DFT results

Compound & Symmetry & Theory & Result \\
\hline
Rb2SrV3F12 & No. 12 & r2SCAN+U shifted to the HSE06 gap & n_∞ 1.88; electronic contribution to the dielectric constant 3.54; index of refraction n for 589 nm light 1.28; birefringence in the long-wavelength limit 0.776; optical anisotropy Δn (589 nm) 0.578; E_onset (direct absorption, α = 1/μm) 1.04 eV \\
RbLaBeSe3 & Cmcm & r2SCAN+rVV10 shifted to the HSE06 gap & n_∞ 2.23; electronic contribution to the dielectric constant 4.95; index of refraction n for 589 nm light 2.35; birefringence in the long-wavelength limit 0.142; optical anisotropy Δn (589 nm) 0.177; Abbe number 13 \\
LiAl2PN4 & No. 121 & r2SCAN shifted to the HSE06 gap & n_∞ 1.98; electronic contribution to the dielectric constant 3.93; index of refraction n for 589 nm light 2.01; birefringence in the long-wavelength limit 0.038; optical anisotropy Δn (589 nm) 0.043; Abbe number 45 \\
Tl3NdAc2Te6 & No. 12 & r2SCAN+rVV10 shifted to the HSE06 gap & n_∞ 2.88; electronic contribution to the dielectric constant 8.27; index of refraction n for 589 nm light 3.31; birefringence in the long-wavelength limit 0.003; optical anisotropy Δn (589 nm) 0.022; E_onset (direct absorption, α = 1/μm) 2.38 eV \\
C6H13Cl2NO & No. 2 & r2SCAN+rVV10 shifted to the HSE06 gap & n_∞ 1.61; electronic contribution to the dielectric constant 2.61; index of refraction n for 589 nm light 1.63; birefringence in the long-wavelength limit 0.059; optical anisotropy Δn (589 nm) 0.062; Abbe number 63 \\
Na3AsF6 & P21/c & r2SCAN shifted to the HSE06 gap & n_∞ 1.55; electronic contribution to the dielectric constant 2.39; index of refraction n for 589 nm light 1.57; birefringence in the long-wavelength limit 0.006; optical anisotropy Δn (589 nm) 0.006; Abbe number 35 \\
NaYPuBr6 & No. 163 & r2SCAN+rVV10 shifted to the HSE06 gap & n_∞ 2.04; electronic contribution to the dielectric constant 4.15; index of refraction n for 589 nm light 1.74; birefringence in the long-wavelength limit 0.266; optical anisotropy Δn (589 nm) 0.063; E_onset (direct absorption, α = 1/μm) 1.50 eV \\
RbNaWS4 & No. 11 & r2SCAN+rVV10 shifted to the HSE06 gap & n_∞ 2.24; electronic contribution to the dielectric constant 5.00; index of refraction n for 589 nm light 2.43; birefringence in the long-wavelength limit 0.027; optical anisotropy Δn (589 nm) 0.062; E_onset (direct absorption, α = 1/μm) 2.89 eV \\
P2S5 & No. 15 & r2SCAN+rVV10 shifted to the HSE06 gap & n_∞ 2.42; electronic contribution to the dielectric constant 5.87; index of refraction n for 589 nm light 2.60; birefringence in the long-wavelength limit 0.289; optical anisotropy Δn (589 nm) 0.334; E_onset (direct absorption, α = 1/μm) 2.68 eV \\
C9H10HoN3O9 & No. 2 & r2SCAN+rVV10 shifted to the HSE06 gap & n_∞ 1.74; electronic contribution to the dielectric constant 3.03; index of refraction n for 589 nm light 1.79; birefringence in the long-wavelength limit 0.353; optical anisotropy Δn (589 nm) 0.407; Abbe number 22 \\
Na3LiFeH6 & No. 166 & r2SCAN shifted to the HSE06 gap & n_∞ 1.70; electronic contribution to the dielectric constant 2.90; index of refraction n for 589 nm light 1.74; birefringence in the long-wavelength limit 0.016; optical anisotropy Δn (589 nm) 0.019; Abbe number 24 \\
CaUO4 & No. 166 & r2SCAN shifted to the HSE06 gap & n_∞ 2.26; electronic contribution to the dielectric constant 5.10; index of refraction n for 589 nm light 2.36; birefringence in the long-wavelength limit 0.005; optical anisotropy Δn (589 nm) 0.055; Abbe number 17 \\
Sr2CuRhO5 & No. 36 & r2SCAN shifted to the HSE06 gap & n_∞ 2.99; electronic contribution to the dielectric constant 8.91; index of refraction n for 589 nm light 2.18; birefringence in the long-wavelength limit 0.933; optical anisotropy Δn (589 nm) 0.652; E_onset (direct absorption, α = 1/μm) 1.46 eV \\
AgScI4 & No. 10 & r2SCAN+rVV10 shifted to the HSE06 gap & n_∞ 2.30; electronic contribution to the dielectric constant 5.28; index of refraction n for 589 nm light 2.50; birefringence in the long-wavelength limit 0.107; optical anisotropy Δn (589 nm) 0.203; E_onset (direct absorption, α = 1/μm) 2.61 eV \\
Ba3GaS4Cl & Pnma & r2SCAN+rVV10 shifted to the HSE06 gap & n_∞ 2.13; electronic contribution to the dielectric constant 4.56; index of refraction n for 589 nm light 2.21; birefringence in the long-wavelength limit 0.049; optical anisotropy Δn (589 nm) 0.054; Abbe number 22 \\
CsRbMoO4 & No. 11 & r2SCAN shifted to the HSE06 gap & n_∞ 1.75; electronic contribution to the dielectric constant 3.07; index of refraction n for 589 nm light 1.78; birefringence in the long-wavelength limit 0.025; optical anisotropy Δn (589 nm) 0.027; Abbe number 37 \\
Na3La2PuTe6 & No. 12 & r2SCAN+rVV10 shifted to the HSE06 gap & n_∞ 2.46; electronic contribution to the dielectric constant 6.07; index of refraction n for 589 nm light 2.69; birefringence in the long-wavelength limit 0.155; optical anisotropy Δn (589 nm) 0.233; E_onset (direct absorption, α = 1/μm) 2.32 eV \\
D-type Tm2S3 & - & r2SCAN shifted to the HSE06 gap & n_∞ 2.44; electronic contribution to the dielectric constant 5.97; index of refraction n for 589 nm light 2.58; birefringence in the long-wavelength limit 0.032; optical anisotropy Δn (589 nm) 0.047; E_onset (direct absorption, α = 1/μm) 3.09 eV \\
ZnMn2F6 & No. 58 & r2SCAN+U shifted to the HSE06 gap & n_∞ 1.48; electronic contribution to the dielectric constant 2.19; index of refraction n for 589 nm light 1.49; birefringence in the long-wavelength limit 0.029; optical anisotropy Δn (589 nm) 0.030; Abbe number 70 \\
DyIBr2 & No. 12 & r2SCAN+rVV10 shifted to the HSE06 gap & n_∞ 1.95; electronic contribution to the dielectric constant 3.79; index of refraction n for 589 nm light 2.01; birefringence in the long-wavelength limit 0.066; optical anisotropy Δn (589 nm) 0.080; Abbe number 22 \\
Na4PtIn3O8 & No. 12 & r2SCAN shifted to the HSE06 gap & n_∞ 2.01; electronic contribution to the dielectric constant 4.03; index of refraction n for 589 nm light 2.14; birefringence in the long-wavelength limit 0.180; optical anisotropy Δn (589 nm) 0.333; E_onset (direct absorption, α = 1/μm) 2.35 eV \\
CeAg3F7 & No. 8 & r2SCAN shifted to the HSE06 gap & n_∞ 1.78; electronic contribution to the dielectric constant 3.18; index of refraction n for 589 nm light 1.96; birefringence in the long-wavelength limit 0.054; optical anisotropy Δn (589 nm) 0.117; E_onset (direct absorption, α = 1/μm) 2.43 eV \\
C16H8Cl2N6NiO4 & No. 2 & r2SCAN+rVV10 shifted to the HSE06 gap & n_∞ 1.98; electronic contribution to the dielectric constant 3.91; index of refraction n for 589 nm light 2.10; birefringence in the long-wavelength limit 0.545; optical anisotropy Δn (589 nm) 0.695; E_onset (direct absorption, α = 1/μm) 2.15 eV \\
NaLi2LaAs2 & No. 164 & r2SCAN shifted to the HSE06 gap & n_∞ 3.08; electronic contribution to the dielectric constant 9.51; index of refraction n for 589 nm light 3.94; birefringence in the long-wavelength limit 0.006; optical anisotropy Δn (589 nm) 0.243; E_onset (direct absorption, α = 1/μm) 1.64 eV \\